Simulation summary

[PBE] delta3-MoN: unit cell volume = 162.4 Å³, number of atoms in the cell = 16